Calculated properties

HSE06+D3(BJ) run on orthorhombic Ti2Br5Cl (space group Amm2, orthorhombic) finished: volume = 26.2 Å³ per atom
PET-OMat-S (machine-learned potential) run on orthorhombic Co10RhRu5 (space group C222, orthorhombic) finished: volume = 11.8 Å³ per atom
HSE run on trigonal Sc3As2Bi (space group P-3m1, trigonal) finished: volume = 22.4 Å³ per atom
r²SCAN run on Pd8AuGe2 (space group C2/m), +1.5% biaxial strain in the (001) plane finished: volume = 15.5 Å³ per atom
HSEsol run on tetragonal Pt4Ti3 (space group I4/mmm, tetragonal) finished: volume = 15.5 Å³ per atom
r²SCAN run on rhombohedral Al2W3V3 (space group R32, rhombohedral) finished: volume = 14.5 Å³ per atom
PET-OMAD-S+D3(BJ) (machine-learned potential) run on rhombohedral Mg2HgS2Se (space group R3m, rhombohedral) finished: volume = 23.8 Å³ per atom
PBEsol+D3(BJ) run on tetragonal PSeO (space group I4/mmm, tetragonal) finished: volume = 14.2 Å³ per atom
GGA-PBEsol run on cubic SnZn3O (space group Pm-3m, cubic) finished: volume = 15.5 Å³ per atom
GGA-PBEsol run on tetragonal Zn5S2Se3 (space group I-4m2, tetragonal) finished: volume = 21.1 Å³ per atom
r2SCAN+rVV10 run on tetragonal TaMnCu6Te8 (space group P-4m2, tetragonal) finished: volume = 25.3 Å³ per atom
r²SCAN run on Ca2Ga2Al (space group C2/m) finished: volume = 23.4 Å³ per atom
GGA-PBEsol run on ZrAgGe2 (space group P4/nmm) finished: volume = 17.5 Å³ per atom
r2SCAN+U+rVV10 run on monoclinic CrP2O7 (space group P21, monoclinic) finished: volume = 12.1 Å³ per atom
r2SCAN+rVV10 run on orthorhombic CoScSiC (space group Pmc21, orthorhombic) finished: volume = 13.5 Å³ per atom
r²SCAN run on V3SeTe3 (space group C2/m, monoclinic), random solid solution finished: volume = 23.1 Å³ per atom